DFT results

Crystal	Symmetry	System	Method	Result	measured
KMg4Sb3	P4/mmm, #123	-	MGGAC	mean electron effective mass 0.40 m_e	-
WMo2Se3Te3	Cm	sheet, 2 layers	PET-OMat-S+D3(BJ) (machine-learned potential)	cleavage energy 0.59 J/m2	-
ordered Mg0.4Hg0.6Te	I-4m2, #119	-	PBEsol	lowest optical phonon at the zone centre (negative if imaginary) 20.24 cm⁻¹; onset of strong absorption (10 per μm) 1.599 eV; reflectance at 589 nm 36.18 %; refractive index at 589 nm 3.428; extinction coefficient at 589 nm 1.371; refractive index at 193 nm 1.264	-
HgCd2Te3	Cc	-	r²SCAN+rVV10	electron mass (at 11° from [101]) 0.062 m_e; electron mass (across that direction) 0.063 m_e	-
Sc4RuIn3	P4/mmm, #123	-	r2SCAN	elastic constant (C11) 145 GPa; elastic constant (C12) 49.1 GPa; elastic constant (C13) 75.7 GPa; elastic constant (C33) 84.1 GPa; elastic constant (C44) 66.1 GPa; elastic constant (C66) 56.6 GPa	-
Mg3BeN2O	P4/mmm	-	PET-OMAD-S (machine-learned potential)	shear modulus (Hill average) 52.73 GPa; Young's modulus (Hill average) 139.5 GPa; elastic constant C11 264.1 GPa; elastic constant C12 45.93 GPa; elastic constant C13 63.93 GPa; elastic constant C33 309.4 GPa	-
TiW	Imma, #74	on the lattice of TiV	HSE06	density of states within about 0.2 eV of the Fermi level 0.800 states/eV per atom; mean Fermi velocity 4.498 10⁵ m/s	-
MgCd3	Pm-3m	on the lattice of MgIn3	PBEsol	computed band gap 0.00 eV	unstrained MgCd3 (DO_19, P63/mmc): band gap = 0 eV (a metal, no gap)